First-principles data

[B3LYP] phenacite-type lithium orthomolybdate (remark: of the electrons alone, at long wavelengths): index of refraction (n) = 1.63, Δn = 0.00735